DFT results

Cd$_3$SnTe$_3$S (Cm)
functional: r2SCAN
unit cell volume: 989.6 Å³
number of atoms in the cell: 32
volume per atom: 30.92 Å³